[r2SCAN meta-GGA] orthorhombic Sr2C3 in Fdd2, No. 43: mean phonon frequency (Sr) = 124 cm-1, mean phonon frequency (C) = 603 cm-1
[r2SCAN meta-GGA] cubic Sr4CaTa3O12 in Im-3m, No. 229: states at the Fermi level = 0.25 per eV per atom
[r2SCAN meta-GGA] WMo4 in C2/m (remark: metallic, and in good metals electrons carry most of the heat): electronic thermal conductivity by Wiedemann Franz at 300 K = 130 W/(m K), bulk over shear modulus = 2.12, longitudinal sound speed = 6.19 km/s, transverse sound speed = 3.33 km/s, mean sound speed = 3.72 km/s, Debye temperature = 442 K, minimum lattice thermal conductivity = 1.1 W/(m K)
[r²SCAN+rVV10] film of YSe(100) on Ni2Si(100): work of separation = 2.35 J/m², shortest distance across = 2.29 Å, contact potential = -1.74 eV
[r2SCAN meta-GGA] tetragonal CaYRh2 in P4/mmm, No. 123: field gradient Vzz (Ca) = 0.04 ×10²¹ V/m², field gradient's asymmetry (Ca) = 0.00, quadrupole coupling size (Ca) = 0.043 MHz, highest NQR line (Ca) = 0.009 MHz, field gradient Vzz (Y) = -0.72 ×10²¹ V/m², field gradient's asymmetry (Y) = 0.00
[r2SCAN meta-GGA] triclinic ZnInGaSeS3 in P1, No. 1: field gradient Vzz (Se) = -19.3 ×10²¹ V/m², field gradient's asymmetry (Se) = 0.41
[HSE06 + spin-orbit coupling] ZnSe–MgS heterointerface, pseudomorphic on ZnSe(001): electron barrier from the first layer into the second = 0.579 eV, hole barrier from the first layer into the second = 1.64 eV, calculated first layer's gap = 2.32 eV, calculated second layer's gap = 4.54 eV
[r2SCAN meta-GGA] cubic Y3Al5S12 in Ia-3d, No. 230: bulk over shear modulus = 2.05, longitudinal sound speed = 6.63 km/s, transverse sound speed = 3.60 km/s, mean sound speed = 4.02 km/s, Debye temperature = 437 K, minimum lattice thermal conductivity = 1.0 W/(m K)
[r2SCAN meta-GGA] monoclinic Rb2K2RuO4 in C2/m, No. 12: field gradient Vzz (O) = -2.09 ×10²¹ V/m², field gradient's asymmetry (O) = 0.24, quadrupole coupling size (O) = 1.30 MHz, highest NQR line (O) = 0.384 MHz
[GGA-PBEsol] tetragonal TiCu in P4/nmm, No. 129: shear modulus = 44 GPa, Young's modulus = 119 GPa [measured: TiCu (amorphous): Young's modulus = 98.6 GPa (metallic glass)]
[r²SCAN+rVV10] ZrNBr in R-3m, self-trapped hole (remark: no self-trapped carrier was found): trapping energy = 0.00 eV
[r²SCAN+rVV10 with HSE06 band edges] wurtzite InSb in P63mc, No. 186, Sn replacing Sb, in the growth that favours it most: formation energy with Fermi level in mid gap = 0.39 eV
[DFT-LDA] orthorhombic In3AlP2As2 in Cmm2, No. 35 (remark: doubtful: it includes the strain energy of another functional's geometry): formation energy = -0.3 eV/atom
[DD-RSH-CAM] tetragonal Mg2HgZnS4 in I-42m, No. 121, La replacing Hg (remark: further charges may be stable): transition level above valence band (+1/0) = 3.48 eV, transition level below conduction band (+1/0) = 0.04 eV, transition level above valence band (0/-1) = 3.50 eV, transition level below conduction band (0/-1) = 0.02 eV
[r2SCAN meta-GGA] hexagonal Y3Ir9Sn3Si2 in P-62m, No. 189: unscreened plasma energy of free electrons = 3.18 eV, least unscreened plasma energy over polarisations = 1.93 eV, lowest plasmon = 18.81 eV, sunlight absorbed by an opaque piece = 43 %, daylight through a 10 nm film = 27 %, width of hyperbolic range = 0.00 eV
[SCAN] tetragonal In in I4/mmm, No. 139: elastic constant C33 = 45.0 GPa, elastic constant C44 = 0.7 GPa, elastic constant C66 = 9.3 GPa [measured: C33 = 44.6 GPa (tetragonal, In type), C44 = 6.5 GPa (tetragonal, single crystal, 298 K, adiabatic), C66 = 12.2 GPa (single crystal, 293 K)]
[HSE06 with r²SCAN's spin-orbit shift] WSSe on PtTeSe: calculated lower sheet's gap = 1.13 eV, calculated upper sheet's gap = 1.90 eV
[r²SCAN shifted to the HSE06 gap] Cd2TiO4 in Fd-3m: onset of direct absorption at 10 per μm = 5.16 eV, direct absorption at 589 nm = 0.00 per μm, efficiency of an ideal solar cell 0.5 μm thick by direct absorption = 0.0 %
[r²SCAN+rVV10] MoH5C9O3F3 in P1: mean Bader basin volume (Mo) = 12.9 Å³, mean Bader basin volume (H) = 6.1 Å³, mean Bader basin volume (C) = 10.0 Å³, mean Bader basin volume (O) = 19.6 Å³, mean Bader basin volume (F) = 14.8 Å³
[r²SCAN+rVV10] rhombohedral Fr5AgSb2 in R-3m, No. 166: field gradient Vzz (Ag) = -20.1 ×10²¹ V/m², field gradient's asymmetry (Ag) = 0.00, field gradient Vzz (Sb) = 7.21 ×10²¹ V/m², field gradient's asymmetry (Sb) = 0.00, quadrupole coupling size (Sb) = 94.6 MHz, highest NQR line (Sb) = 28.4 MHz
[r²SCAN+U+rVV10] monoclinic RbSrTiCl6 in Cc, No. 9: energy above hull = 43 meV/atom, density = 3.04 g/cm³
[r2SCAN meta-GGA] orthorhombic CaMgAuIn in Amm2, No. 38: bulk modulus = 56 GPa
[r2SCAN meta-GGA] rhombohedral LiSrBiMoO6 in R3, No. 146: density = 6.52 g/cm³, energy above competing phases = 103 meV/atom, cohesive energy = 5.04 eV/atom
[GFN1-xTB (tight binding)] tetragonal GaAl4As4P in I-4m2, No. 119: lowest optical phonon at the zone centre (negative if imaginary) = 52.81 cm⁻¹